Computed values

crystal & symmetry & theory & electric field gradient V$_{zz}$ at Zn [×10²¹ V/m²] & η$_{Q}$(Zn) & absolute value of the nuclear quadrupole coupling constant of zinc [MHz] & maximum zinc nuclear quadrupole resonance (NQR) frequency [MHz] & electric field gradient V$_{zz}$ at V [×10²¹ V/m²] & η$_{Q}$(V) \\
\hline
rhombohedral V$_{3}$Zn$_{2}$O$_{8}$ & R$\bar{3}$m, rhombohedral & r2SCAN+U & -0.30 & 0.00 & 0.875 & 0.262 & -9.05 & 0.19 \\